DFT results

According to HSE, strontium metaniobate (SrNb2O6) in C2/m, #12 has an optical dielectric constant of 3.65, an optical refractive index of 1.91, a birefringence δ of 0.176, a sub-bandgap reflectance of 0.098 and an electronic dipole polarizability of 14.8 Å³ per formula unit.